First-principles data

CaFe2O4 (Pnma) by r2SCAN+U -> volume of the unit cell 298.8 Å³, number of atoms in the cell 28
LaAgHf2O6 (P4/mmm) by DFT (PBE) -> unit cell volume 137.8 Å³, number of formula units Z 1, volume per atom 13.78 Å³
Mg2YWO6 (R3) by DFT (PBEsol) -> unit cell volume (hexagonal axes) 340.4 Å³, number of atoms in the cell 30
orthorhombic GaInPSb (#17) by DFT (r2SCAN) -> unit-cell volume (8 atoms) 217.4 Å³
hexagonal NiTe by r2SCAN+rVV10 -> unit-cell volume 72.04 Å³, number of atoms in the cell 4, volume per atom 18.01 Å³
tetragonal InFe2Nb2 (#127) by DFT (PBEsol) -> volume of the unit cell (10 atoms) 149.4 Å³
tetragonal Mo2NbTa2C5 (#139) by PET-OMat-S (machine-learned potential) -> conventional cell volume (20 atoms) 218.9 Å³
orthorhombic In2CdGeN4 (#31) by r2SCAN+rVV10 -> unit cell volume 228.0 Å³, number of formula units Z 2
monoclinic NbLaO (#11) by DFT (r2SCAN) -> cell volume V (78 atoms) 1384 Å³
monoclinic Sn2Ga2Ca3 (#12) by DFT (r2SCAN) -> unit cell volume (14 atoms) 377.7 Å³
monoclinic Bi3SbS6 (#11) by DFT (r2SCAN) -> cell volume (20 atoms) 538.6 Å³, volume per atom 26.93 Å³
BaZrSn2O6 (P4mm) by DFT (PBEsol) -> conventional cell volume (Z = 1) 141.7 Å³
ErMn6Ag6 (C2/m) by DFT (PBE) -> unit cell volume (26 atoms) 436.0 Å³
rhombohedral Sn2Ni3O2 (#166) by DFT (PBEsol) -> conventional cell volume (hexagonal axes) 299.4 Å³, number of atoms in the cell 21
Cs2CoAlO4 (C2) by r2SCAN+U -> volume of the conventional unit cell 556.5 Å³, number of atoms in the cell 32
orthorhombic AlGaIn2N4 (#42) by DFT (r2SCAN) -> cell volume V 419.2 Å³, number of formula units Z 4